6R-CaSi2 in R-3m; DFT-r2SCAN; single-crystal elastic constant C11 142 GPa; single-crystal elastic constant C12 51.2 GPa; single-crystal elastic constant C13 32.7 GPa; single-crystal elastic constant C33 98.0 GPa; single-crystal elastic constant C44 47.3 GPa; single-crystal elastic constant C14 13.4 GPa
RhCoCaGe2 in No. 119; DFT-r2SCAN; single-crystal elastic constant C11 186 GPa; single-crystal elastic constant C12 62.0 GPa; single-crystal elastic constant C13 61.8 GPa; single-crystal elastic constant C33 160 GPa; single-crystal elastic constant C44 62.9 GPa; single-crystal elastic constant C66 80.2 GPa
Ca2NiZn in P21/m; DFT-r2SCAN; single-crystal elastic constant C46 0.5 GPa
C54 TiGe2 in Fddd; DFT-r2SCAN; single-crystal elastic constant C11 239 GPa; single-crystal elastic constant C12 22.6 GPa; single-crystal elastic constant C13 89.0 GPa; single-crystal elastic constant C22 245 GPa; single-crystal elastic constant C23 42.6 GPa; single-crystal elastic constant C33 332 GPa